crystal	symmetry	theory	result
Mg3MoN4	Pmn21, #31	DFT-PBEsol	volume per atom 12.7 A^3/atom
Rb2SrCaCl6	P21/c, #14	r2SCAN+rVV10	conduction-band effective mass 0.43 m₀
Ba2NbVS6	C2/m	DFT-r2SCAN	volume per atom 23.1 A^3/atom
In3SbTe6	P21/m, #11	r2SCAN+rVV10	conduction-band effective mass 0.24 m₀